Simulation summary

* Mg2Pd3Au2 (C2/m): r2SCAN energy above hull 60 meV/atom, cohesive energy 3.74 eV/atom, states at Fermi level 0.35 per eV per atom, unenhanced Sommerfeld coefficient 5.74 mJ/(mol K²), density 11.23 g/cm³, formation energy with spin-orbit coupling -0.522 eV/atom
* B2 InRh, -1.5% biaxial strain in the (001) plane: PBEsol+DMFT electronic heat capacity coefficient γ 1.864 mJ/(mol K²)